Computed values

Formula; Symmetry; Functional; Result
HfZrCuGe4; Cmcm, orthorhombic; DFT-r2SCAN; resistivity × MFP, worst axis 49.7 ×10⁻¹⁶ Ω m²
NbP; P-6m2; DFT-r2SCAN; "elastic stiffness C11 278 GPa; elastic stiffness C12 112 GPa; elastic stiffness C13 146 GPa; elastic stiffness C33 409 GPa; elastic stiffness C44 184 GPa"